Calculated properties

[r²SCAN] Sr2NiPt3Ga4 [P-4m2]: volume of the conventional unit cell = 193.1 Å³, number of formula units Z = 1
[r²SCAN] NiTi2Si6 [I4/mmm, #139]: cell volume = 272.0 Å³, number of formula units Z = 2, volume per atom = 15.11 Å³
[MACE-MPA-0 (machine-learned potential)] CuZr4C2N [R-3m, #166]: cell volume V (hexagonal axes, Z = 3) = 342.9 Å³
[PET-OMAD-S (machine-learned potential)] Sn8AgCuPd4 [C2/m, #12]: cell volume (28 atoms) = 587.1 Å³
[GGA-PBE] B33 NiTi: cell volume V (8 atoms) = 110.7 Å³
[MACE-MPA-0 (machine-learned potential)] SnBi2K2S6 [P-31m, #162]: unit cell volume = 320.6 Å³, number of formula units Z = 1
[r²SCAN] Al4NP2As [P-4m2]: volume of the unit cell (Z = 1) = 143.1 Å³
[MS-PBEl] B2 GaCo: conventional cell volume = 22.99 Å³, number of atoms in the cell = 2, volume per atom = 11.50 Å³
[HSE06] AuCsC2 [P4/mmm, #123]: unit-cell volume (4 atoms) = 122.1 Å³
[PET-MAD-S 1.6 (machine-learned potential)] Zn2Cd2SSe3 [Amm2, #38]: unit-cell volume = 396.1 Å³, number of formula units Z = 2, volume per atom = 24.76 Å³
[PET-OMat-S+D3(BJ) (machine-learned potential)] ordered ZnSe0.4Te0.6 [I-4m2, #119]: cell volume = 518.6 Å³, number of atoms in the cell = 20, volume per atom = 25.93 Å³
[r2SCAN+SOC] Mo3Ti2 [R-3m, #166]: cell volume (hexagonal axes) = 235.9 Å³, number of formula units Z = 3
[GGA-PBEsol] NbVO4 [P-421m, #113]: unit cell volume = 129.0 Å³, number of formula units Z = 2
[HSE06] Mn2NiLi3F12 [I41md, #109]: cell volume = 783.4 Å³, number of formula units Z = 4
[PET-OMat-S (machine-learned potential)] NiRu5 [P4/mmm, #123]: cell volume = 80.20 Å³, number of atoms in the cell = 6
[r2SCAN+D4] CsRbAuCl [R3m]: conventional cell volume (hexagonal axes, Z = 3) = 497.8 Å³, volume per atom = 41.49 Å³